Computed values

Crystal & Symmetry & Case & Functional & Remark & Result & measured \\
\hline
monoclinic Sr$_2$ScSbO$_6$ & No. 12 & neutral O vacancy defect (4-fold site), supercell of 30 atoms & DFT (PBEsol) & - & calculated largest eigenvalue gap in the neighborhood of the Fermi level 2.434 eV; calculated ε(lowest unoccupied) − ε(highest occupied) 2.434 eV & - \\
8H-ZnS & P63mc & I substituting for S (site 4 of 4), 3.12% I & HSE06 hybrid DFT & doubtful & calculated largest eigenvalue gap in the neighborhood of the Fermi level 2.217 eV; total magnetization of the cell 0.500 μB; highest spin magnetic moment among all atomic sites 0.041 μB & undoped ZnS (8H, P63mc): band gap = 3.83 eV \\
InGeTe$_3$ & - & nanosheet & DFT (PBEsol) & - & calculated largest eigenvalue gap in the neighborhood of the Fermi level 0.953 eV; calculated ε(lowest unoccupied) − ε(highest occupied) 0.953 eV & - \\
cubic Cs$_2$LiTlCl$_6$ & No. 225 & - & HSE06 hybrid DFT & - & calculated largest eigenvalue gap in the neighborhood of the Fermi level 3.422 eV; calculated ε(lowest unoccupied) − ε(highest occupied) 2.860 eV & - \\